DFT results

## Rb2GeClIBr2 (Immm)
optB88-vdW results
electron effective mass: 0.13 m_e